DFT results

## ZrInCuSe3 in P21/m
DFT-r2SCAN results
energy above the convex hull: 61 meV/atom
atomization energy per atom: 4.22 eV atom⁻¹
mass density: 5.72 g cm⁻³